DFT results

[r2SCAN] orthorhombic La3Mg2Au3Al [Amm2]: ε′(633 nm) = -6.1, absorptive part ε_2 of the complex permittivity for 633 nm light = 20
[BEEF-vdW] orthorhombic Cu2GeSe3 [Imm2]: calculated band-gap energy = 0.00 eV [measured: band gap 0.78 eV (direct)]
[r2SCAN] orthorhombic Ba2IrPtAl4 [Amm2]: unscreened free-carrier plasma energy ħω_p = 3.54 eV, smallest principal Drude plasma energy ħω_p = 2.24 eV, lowest plasmon energy ħω_pl = 11.85 eV, plasmonic FOM (−Re ε/Im ε) at 633 nm = 0.30, solar absorptivity of the opaque material = 45 %, luminous transmittance T_lum for a 10 nm thin film = 45 %
[HSE03+SOC] orthorhombic NiBi [Cmcm], (100) slab, 5.5-Å-thick slab: calculated band-gap energy = 0.00 eV [measured: bulk NiBi (B8_1, P63/mmc): band gap 0 eV (a metal, no gap)]
[r2SCAN] orthorhombic BaSrAuIn [Amm2]: bulk modulus B = 25 GPa
[r2SCAN] Al2Cr3O12 [Pbcn]: modulus of rigidity = 57 GPa, Young's modulus E = 137 GPa
[r2SCAN] Pt5CdAs [P4/mmm]: calculated band gap with SOC = 0.00 eV
[r²SCAN+rVV10] amorphous silicon yttrium oxide (Si0.7Y0.3O1.85) (remark: a learned potential made the glass; this method failed its lab check; its conductivities tend to be low): thermal conductivity at 300 K from Allen-Feldman theory = 0.764 W/(m·K), thermal diffusivity coefficient at 300 K = 0.389 mm²/s